[PET-OMAD-S (machine-learned potential)] Mg4SrBaSb4 (C2/m, #12): transverse elastic wave velocity in the polycrystal = 2.346 km/s, Debye temperature Θ_D from the average sound velocity = 247.5 K